Computed values

optB88-vdW+SOC run on L12 Pd₃V, substitutional cerium impurity at the vanadium site (Ce_V), 1 in 8 finished: density of states within about 0.4 eV of the Fermi energy = 1.143 states/eV per atom, net spin magnetization integrated over the cell = 9.014 μ_B, highest spin magnetic moment among all atomic sites = 1.467 μ_B, maximum absolute site-resolved orbital moment m_orb = 0.095 μ_B
MS-PBEl run on Al₂Ni [#58], on the lattice of NiSi2 finished: density of states within about 0.4 eV of the Fermi energy = 0.469 states/eV per atom
rMS-RPBEl run on PbPu₃ [#99] finished: density of states within about 0.4 eV of the Fermi energy = 3.266 states/eV per atom, highest spin magnetic moment among all atomic sites = 5.387 μ_B
DFT-PBEsol run on AgIr₃Sc₄ [#123] (remark: doubtful) finished: density of states within about 0.4 eV of the Fermi energy = 0.474 states/eV per atom
optB88-vdW run on Pt2Bi3Te [P-3], P substituting for Te, 1 in 6 (remark: doubtful) finished: density of states within about 0.4 eV of the Fermi energy = 0.504 states/eV per atom
DFT-HSE06 run on La₆GeTe₃S₂ [#12] finished: density of states within about 0.4 eV of the Fermi energy = 0.365 states/eV per atom
r²SCAN+rVV10 run on CrTi₃ZrC₅ [#160], neutral zirconium-on-chromium antisite defect (Zr_Cr), 40-atom cell finished: density of states within about 0.4 eV of the Fermi energy = 0.227 states/eV per atom, spin polarization near the Fermi level = 34.89 %, net spin magnetization integrated over the cell = 4.652 μ_B, highest spin magnetic moment among all atomic sites = 1.810 μ_B
HLE17 run on TlSe-type GaInSe₂, started as I4cm finished: density of states within about 0.4 eV of the Fermi energy = 0.146 states/eV per atom
DFT-HSE06 run on VIr2 [C2/m] finished: density of states within about 0.4 eV of the Fermi energy = 0.631 states/eV per atom
DFT-PBEsol run on ZnIr₂Fe [#123], +3% biaxial strain in the (001) plane finished: density of states within about 0.4 eV of the Fermi energy = 0.879 states/eV per atom, highest spin magnetic moment among all atomic sites = 2.497 μ_B, magnetocrystalline anisotropy energy (positive for an easy axis) = -0.891 meV/atom, magnetocrystalline anisotropy energy density (positive for an easy axis) = -10.70 MJ/m³, orbital moment of the most magnetic element = 0.090 μ_B, strain energy per atom = 14.43 meV/atom
r²SCAN+D3(BJ) run on WNb₂TaS₈ [#44], neutral vacancy on the sulfur sublattice (V_S) (site 3 of 4), 24-atom cell finished: density of states within about 0.4 eV of the Fermi energy = 0.391 states/eV per atom
DFT-r2SCAN run on LaSrAs₂O₈ [#82] finished: density of states within about 0.4 eV of the Fermi energy = 0.759 states/eV per atom